DFT-r2SCAN predicts that the F_i defect in tetragonal Ti3Cu2 (space group I4/mmm) has a single-atom fluorine binding energy in the host of 4.11 eV, a volume occupied by a single inserted F atom of 5.7 Å3 and a difference in total cell magnetic moment (with minus without one interstitial F atom) of 0.00 μB.
MACE-MPA-0 (machine-learned potential) predicts that tetragonal Ta2W2Nb (space group I4mm) has a frequency of the lowest Γ-point optical mode (negative values denote imaginary frequencies) of 80.98 cm-1.
r²SCAN+rVV10 shifted to the HSE06 gap gives CuSbS3 (space group R-3) a no(589 nm) of 4.08 and a refractive index n in the crystallographic c direction at λ = 589 nm of 3.47.
DFT-r2SCAN gives the (101) tetragonal Pt5ZnP surface (space group P4/mmm) (terminated by a half-occupied layer of Pt, with Pt and Pt beneath) a surface formation energy of 1.83 J/m2.